- W [Pm-3n]: r2SCAN volume of the unit cell 129.5 Å³, number of atoms in the cell 8, volume per atom 16.19 Å³
- AgCu5Zn4 [P4/mmm]: PET-OMAD-S (machine-learned potential) unit cell volume (Z = 1) 126.5 Å³
- SrLi2Ni [Cmcm]: SOGGA conventional cell volume (16 atoms) 343.4 Å³
- W2STe3 [P-3m1]: r²SCAN+rVV10 unit cell volume 283.1 Å³, number of formula units Z 2
- Cs2Sr2AsSb [P4mm]: PBEsol unit cell volume (6 atoms) 258.8 Å³
- BaZn2Si2O7 [Cmcm]: r2SCAN volume of the unit cell (Z = 4) 674.8 Å³
- LaMo2Si2N [I4/mmm]: HISS unit cell volume (Z = 2) 199.0 Å³
- C14 Laves phase ScTc2 [P6_3/mmc]: PBE unit-cell volume (12 atoms) 203.5 Å³
- rock-salt BeO: HISS+SOC volume of the unit cell (8 atoms) 46.56 Å³
- Co2Sn3Pb [Pn-3m]: r2SCAN unit cell volume 240.7 Å³, number of formula units Z 2
- BaSr3Co2Pd2N2 [Fmmm]: r²SCAN+SOC unit cell volume 833.9 Å³, number of formula units Z 4, volume per atom 20.85 Å³
- MgNiP [P6_3/mmc]: MS-B86bl volume of the unit cell 90.07 Å³, number of formula units Z 2